DFT results

With r2SCAN, we obtain for amorphous Se-Sb-Te (5 at.% Sb and 5 at.% Te, balance Se) (remark: a learned potential made the glass) a total dielectric constant (electronic + ionic) of 11.123.
Experimentally, MgO (Fm-3m) has a band gap of 7.6 eV. With HSE06, we obtain for magnesium monoxide (Fm3̄m, no. 225) a calculated band gap of 6.56 eV.
Calculations on electrons in Sr5CaO6 (C2/m) with HSE06 + SOC yield a Seebeck coefficient (1e+18 cm⁻³ doping, 300 K) of -516 uV/K, a Seebeck coefficient (1e+19 cm⁻³ doping, 300 K) of -320 uV/K, a Seebeck coefficient (1e+20 cm⁻³ doping, 300 K) of -141 uV/K and a Seebeck coefficient (1e+21 cm⁻³ doping, 300 K) of -35 uV/K.
With r2SCAN+rVV10, we obtain for La₄SiBiSe₂ (P2/m, no. 10) a D(EF) of 0.30 per eV per atom.
With r2SCAN, we obtain for YbNi₄As₂ (P4₂/mnm, no. 136) a magnitude of the As quadrupole coupling constant of 45.6 MHz and a maximum arsenic nuclear quadrupole resonance (NQR) frequency of 24.6 MHz.
With MACE-MPA-0+D3(BJ) (machine-learned potential), we obtain for Sc₃AsS₂Se₄ (Cm, no. 8) (uniaxial [010] strain of +2.25%, laterally clamped) a lowest zone-centre optic mode frequency (negative when imaginary) of 63.99 cm^-1.
With r2SCAN+rVV10, we obtain for strontium monoselenide (R3m, no. 160) an energy offset between the first and second valence bands of 0.18 eV.
With r2SCAN, we obtain for Zr₂Ta₃NbN₂ (P4mm, no. 99) a density of electronic states g(E) within roughly 0.4 eV on either side of the Fermi level of 0.618 states/eV per atom and an energy of mixing ΔE_mix (reference states: ZrNb₂N and ZrTa₂N, both in space group P4/nmm) of -0.204 meV/atom.
Calculations on SrWN₃ (C2/m, no. 12) with r2SCAN yield a lattice vibrational free energy at 50 K of 70 meV/atom, a lattice vibrational free energy at 100 K of 68 meV/atom, a lattice vibrational free energy at 200 K of 57 meV/atom, a lattice vibrational free energy at 298 K of 39 meV/atom, a lattice vibrational free energy at 600 K of -53 meV/atom and a lattice vibrational free energy at 1000 K of -228 meV/atom.
Calculations on Sr₄As₂ClBr (P2/m, no. 10) ((100) biaxial strain, ε = +2%) with r2SCAN yield a distance from chlorine to the furthest atom in its first coordination sphere of 3.335 Å and an εzz (z normal to the (100) plane) of -1.755 %.
Experiment gives unstrained Sn (tetragonal, I41/amd) a = 5.832, c = 3.182 Å (powder, 298 K, X-ray diffraction). Experiment gives unstrained Sn (β (white), I41/amd) a density of 7.31 g/cm³ (293 K). With r2SCAN, we obtain for white tin (elemental tin) (uniaxial strain ε = -3.6% along [100]) a c of 3.220 Å, a crystallographic density Dx of 7.201 g/cm3, a mean nearest-neighbor separation of 3.039 Å, a shortest bond length from Sn to its first coordination sphere of 3.039 Å, a distance from tin to the furthest atom in its first coordination sphere of 3.220 Å and an average Poisson strain of 1.504 %.
Calculations on a Co₂Al₉(001) contact to SnF₄(001) with r2SCAN+rVV10 with HSE06 band edges (remark: this method failed a lab check: a barrier's change between two metals on one substrate) yield a Schottky barrier Φn of -0.118 eV and a Schottky barrier Φp of 5.66 eV.